DFT results

Ge3SiO8 (C2/m) | PET-OMat-S (machine-learned potential) | cell volume V: 223.3 Å³ | number of atoms in the cell: 24 | volume per atom: 9.306 Å³
LiMg2Si (F-43m) | DFT (r2SCAN) | cell volume V: 285.6 Å³ | number of formula units Z: 4
Y2K2SO3 (Pm) | DFT (PBEsol) | cell volume V: 146.7 Å³ | number of formula units Z: 1
LiAlSi (F-43m) | PET-OMAD-S (machine-learned potential) | cell volume V (Z = 4): 205.2 Å³
AlSc4N5 (I4/mmm) | DFT (PBE) | cell volume V: 220.6 Å³ | number of formula units Z: 2 | volume per atom: 11.03 Å³
AlBeLi2H6 (P-3) | DFT (r2SCAN) | cell volume V: 188.4 Å³ | number of atoms in the cell: 20
Ag3AsO4 (P-43n) | DFT (r2SCAN) | cell volume V (16 atoms): 232.0 Å³
PuCa2NaF8 (I4/mmm) | DFT (r2SCAN) | cell volume V (24 atoms): 333.1 Å³ | volume per atom: 13.88 Å³
α-quartz SiO2 (P3221) | DFT (PBEsol) | cell volume V (9 atoms): 115.4 Å³
SnCu4GeS6 (Cm) | hybrid DFT (HSE06) | cell volume V: 467.1 Å³ | number of atoms in the cell: 24
Al2In2AsSb3 (P3m1) | DFT (r2SCAN) | cell volume V (8 atoms): 244.3 Å³ | volume per atom: 30.54 Å³
CsB2F7 (P-1) | r2SCAN0 | cell volume V: 344.0 Å³ | number of atoms in the cell: 20
WO3 (P2_1/c) | TPSS (remark: doubtful) | cell volume V (16 atoms): 228.4 Å³ | volume per atom: 14.28 Å³
CoPt3 (Pm-3m) | OFR2 | cell volume V: 56.96 Å³ | number of formula units Z: 1
LiIn2BiI6 (R3) | HISS | cell volume V (hexagonal axes): 1383 Å³ | number of formula units Z: 3
RuGd (Pm-3m) | DFT (r2SCAN) | cell volume V: 39.78 Å³ | number of atoms in the cell: 2
Hg2CdZn2Se2Te3 (P1) | PET-MAD-S 1.6+D3(BJ) (machine-learned potential) | cell volume V: 590.2 Å³ | number of atoms in the cell: 20
SbInSe3 (R3c) | DFT (r2SCAN) | cell volume V (hexagonal axes, 30 atoms): 865.7 Å³ | volume per atom: 28.86 Å³
Cd4STe3 (Amm2) | B1WC | cell volume V (16 atoms): 502.5 Å³
B2 AlNi (Pm-3m) | SevenNet-0 (machine-learned potential) | cell volume V (2 atoms): 24.04 Å³
NiCuYB2C (I-4m2) | N12 | cell volume V (Z = 2): 130.2 Å³
C5SiN8 (R-3m) | DFT (PBEsol) | cell volume V (hexagonal axes): 283.0 Å³ | number of formula units Z: 3 | volume per atom: 6.737 Å³
AlLuLa2O6 (P-6m2) | DFT (PBE) | cell volume V: 151.4 Å³ | number of atoms in the cell: 10
c-BN | B3LYP | cell volume V: 47.28 Å³ | number of formula units Z: 4 | volume per atom: 5.910 Å³